Within r2SCAN meta-GGA, monoclinic Sr6CuAg2 [C2/m] is found to have a permittivity at 633 nm (ε1) of -9.5 and a permittivity at 633 nm (ε2) of 6.0.